First-principles data

Calculations on Hf4 Ir4 Mo3 W1 Zr4 (P-43m) with HSE06 yield a volume of the conventional unit cell of 281.5 Å³ and a number of formula units Z of 1.

With PET-OMat-S (machine-learned potential), we obtain for zircon-type CaCrO4 a volume of the conventional unit cell of 340.2 Å³ and a number of atoms in the cell of 24.

Calculations on stannite Cu2ZnGeSe4 with PET-MAD-S 1.6 (machine-learned potential) yield a unit cell volume (Z = 2) of 349.5 Å³.

With r2SCAN+U, we obtain for Mo3 O8 Zn2 (P3m1) a unit cell volume (Z = 1) of 144.7 Å³.

Calculations on Cl6 Rb1 V1 (R-3) with PET-OMAD-S (machine-learned potential) yield a cell volume (hexagonal axes, 24 atoms) of 603.1 Å³.

Calculations on Cd1 O2 Sn1 (P4/nmm) with PBE+D3(BJ) yield a unit cell volume of 129.9 Å³ and a number of formula units Z of 2.

With r2SCAN+rVV10, we obtain for F2 Mn2 O1 Sr2 Te2 (I4/mmm) a volume of the conventional unit cell of 357.3 Å³ and a number of atoms in the cell of 18.

With r²SCAN, we obtain for Nb a unit-cell volume (2 atoms) of 35.95 Å³.

With r2SCAN+U, we obtain for Be1 Cl4 Fe2 S1 (I41/amd) a cell volume V (Z = 4) of 701.8 Å³.

Calculations on Nb2Co3Al (P63/mmc) with PBEsol yield a volume of the conventional unit cell of 154.1 Å³, a number of atoms in the cell of 12 and a volume per atom of 12.84 Å³.

With r²SCAN, we obtain for Be3 Ni1 (P63/mmc) a unit cell volume (Z = 2) of 66.80 Å³.

With PET-MAD-S 1.6 (machine-learned potential), we obtain for ZrTaGe2 (Pmmm) a conventional cell volume of 71.45 Å³ and a number of atoms in the cell of 4.

Calculations on Br1 H3 Sr2 (P-3m1) with r²SCAN yield a cell volume of 108.4 Å³ and a number of atoms in the cell of 6.

Calculations on Sc3Ru3Ge2Si (P-62m) with r²SCAN yield a conventional cell volume (Z = 1) of 141.8 Å³.

Calculations on Sc4P3S (Cmmm) with SevenNet-0 (machine-learned potential) yield a unit cell volume (Z = 2) of 297.9 Å³.

With M06-SX, we obtain for Co1 Si1 Ta1 (F-43m) a cell volume V (12 atoms) of 172.2 Å³.